compound	space group	method	result
Ag1 Au1 In1 Pd1	P3m1	DFT-PBEsol	cell volume 80.12 Å³; number of atoms in the cell 4; volume per atom 20.03 Å³
Nb2 Si1	P63/mmc	DFT-r2SCAN	cell volume 97.35 Å³; number of formula units Z 2
Be1 Ti2	P4/nmm	r²SCAN+rVV10	cell volume 87.90 Å³; number of atoms in the cell 6
Au4 La3 Sn4 Y1	C2/m	DFT-PBEsol	cell volume (24 atoms) 599.5 Å³; volume per atom 24.98 Å³
Ba2 O5 Sc2	P21/c	SevenNet-l3i5 (machine-learned potential)	cell volume (Z = 2) 405.3 Å³
HfTiN2	P-6m2	DFT-r2SCAN	cell volume 42.36 Å³; number of atoms in the cell 4
Au1 Cu1 La2	Amm2	DFT-PBEsol	cell volume 203.0 Å³; number of atoms in the cell 8
Bi3 Ni2 Pd2 Sb1	Pmm2	DFT-r2SCAN	cell volume 163.8 Å³; number of formula units Z 1
Au1 Ba4 Pt2 Zn1	P-6m2	DFT-HSE06	cell volume 319.1 Å³; number of formula units Z 1
BaBiAs	P21/m	mBEEF	cell volume 205.0 Å³; number of atoms in the cell 6
Au2 Cd1 S3 Si1 Te1	Cm	PET-MAD-S 1.6 (machine-learned potential)	cell volume (16 atoms) 381.9 Å³
C6 Ta5 Ti1	P-3m1	DFT-r2SCAN	cell volume 131.5 Å³; number of atoms in the cell 12
Cu2 Mg1 O8 P2	P-1	r²SCAN+U	cell volume 139.8 Å³; number of formula units Z 1; volume per atom 10.75 Å³
ReSi	P213	rev-vdW-DF2	cell volume 109.8 Å³; number of atoms in the cell 8
Cu1 Ni1	Pmmn	DFT-PBEsol	cell volume (4 atoms) 43.14 Å³
spinel cobalt orthosilicate	-	DFT-PBEsol	cell volume 524.0 Å³; number of atoms in the cell 56